Simulation summary

Q: What does r²SCAN+rVV10 give for BiNi₂Te₂ (R3̄m, No. 166)?
A: The formation energy relative to the convex hull is 117 meV per atom, the cohesive energy is 3.55 eV per atom, the electronic density of states at the Fermi level N(E_F) is 0.70 per eV per atom, the bare Sommerfeld coefficient is 8.20 mJ/(mol K²), the crystallographic density D_x is 8.82 g cm⁻³ and the ΔH_f (incl. SOC) is -0.050 eV per atom.

Q: What does r2SCAN give for Fe₃Ni (Pm3̄n, No. 223)?
A: The formation energy relative to the convex hull is 40 meV per atom, the cohesive energy is 4.69 eV per atom, the electronic density of states at the Fermi level N(E_F) is 0.71 per eV per atom, the bare Sommerfeld coefficient is 6.68 mJ/(mol K²) and the crystallographic density D_x is 8.04 g cm⁻³.